First-principles data

- manganese dichloride (space group P2/m): PBE unit-cell volume 412.6 Å³, number of atoms in the cell 18